## Nb2FeGa3 (space group P63/mmc)
HSE results
magnetization M: 0.44 μB/atom